DFT results

At the HSE06 hybrid DFT level, a F_O center in glassy Al40O60 (at.%) (averaged over sites) (remark: this method missed its lab check; a learned potential made the glass) shows an ε_vert(0→+1) − E_VBM of 2.96 eV and an energy separation from the vertical 0 → +1 level up to the conduction band edge of 2.50 eV.

At the HSE06 hybrid DFT level, a Zn_Zr center in glassy Zr33.33O66.67 (at.%) (averaged over sites) (remark: this method missed its lab check; a learned potential made the glass; only 1 of 6 sites gave a value) shows an ε_vert(-1→0) − E_VBM of -0.01 eV and an energy separation from the vertical -1 → 0 level up to the conduction band edge of 5.15 eV.

At the HSE06 hybrid DFT level, an In_Al center in glassy Zr18.18Al18.18O63.64 (at.%) (averaged over sites) (remark: this method missed its lab check; a learned potential made the glass; only 1 of 6 sites gave a value) shows an ε_vert(0→+1) − E_VBM of -0.25 eV and an energy separation from the vertical 0 → +1 level up to the conduction band edge of 5.68 eV.

At the HSE06 hybrid DFT level, a Cu_i center in glassy Sn33.33O66.67 (at.%) (averaged over sites) (remark: this method missed its lab check; a learned potential made the glass) shows an ε_vert(+3→+2) − E_VBM of 1.70 eV, an energy separation from the vertical +3 → +2 level up to the conduction band edge of 0.60 eV, an ε_vert(+1→+2) − E_VBM of 0.82 eV and an energy separation from the vertical +1 → +2 level up to the conduction band edge of 1.48 eV.

According to HSE06 hybrid DFT, a F_O center in glassy Hf16.67Si16.67O66.67 (at.%) (averaged over sites) (remark: this method missed its lab check; a learned potential made the glass; only 1 of 6 sites gave a value) has an ε_vert(0→-1) − E_VBM of 5.91 eV and an energy separation from the vertical 0 → -1 level up to the conduction band edge of 0.13 eV.

At the HSE06 hybrid DFT level, I on O's site in amorphous Ga2O3 (mean over sites) (remark: this method missed its lab check; a learned potential made the glass; only 2 of 6 sites gave a value) shows an ε_vert(0→+1) − E_VBM of 2.01 eV and an energy separation from the vertical 0 → +1 level up to the conduction band edge of 1.77 eV.

According to HSE06 hybrid DFT, a H_i center in glassy Al28.57Mg14.29O57.14 (at.%) (averaged over sites) (remark: this method missed its lab check; a learned potential made the glass; only 1 of 6 sites gave a value) has an ε_vert(0→-1) − E_VBM of 5.06 eV and an energy separation from the vertical 0 → -1 level up to the conduction band edge of 0.28 eV.

According to HSE06 hybrid DFT, a Ti_Mg center in glassy Ca10Mg10Si20O60 (at.%) (averaged over sites) (remark: this method missed its lab check; a learned potential made the glass; HSE06 spreads holes too much in silica; only 3 of 6 sites gave a value) has an ε_vert(+1→0) − E_VBM of 5.68 eV and an energy separation from the vertical +1 → 0 level up to the conduction band edge of 0.13 eV.

According to HSE06 hybrid DFT, a Se_N center in glassy Si40N40O20 (at.%) (averaged over sites) (remark: this method missed its lab check in oxides; a learned potential made the glass) has an ε_vert(0→-1) − E_VBM of 3.25 eV and an energy separation from the vertical 0 → -1 level up to the conduction band edge of 1.33 eV.

At the HSE06 hybrid DFT level, a S_O center in glassy La18.18Si18.18O63.64 (at.%) (averaged over sites) (remark: this method missed its lab check; a learned potential made the glass; often inside a band) shows an ε_vert(+1→+2) − E_VBM of -0.19 eV, an energy separation from the vertical +1 → +2 level up to the conduction band edge of 6.03 eV, an ε_vert(0→+1) − E_VBM of -0.01 eV and an energy separation from the vertical 0 → +1 level up to the conduction band edge of 5.84 eV.

At the HSE06 hybrid DFT level, a Co_Si center in glassy Si36.36N18.18O45.45 (at.%) (averaged over sites) (remark: this method missed its lab check in oxides; a learned potential made the glass; HSE06 spreads holes too much in silica; only 3 of 6 sites gave a value) shows an ε_vert(-1→0) − E_VBM of 0.60 eV and an energy separation from the vertical -1 → 0 level up to the conduction band edge of 5.15 eV.

At the HSE06 hybrid DFT level, O vacancy in amorphous HfO2 (mean over sites) (remark: this method missed its lab check; a learned potential made the glass; only 4 of 12 sites gave a value) shows an ε_vert(0→-1) − E_VBM of 5.72 eV and an energy separation from the vertical 0 → -1 level up to the conduction band edge of -0.04 eV.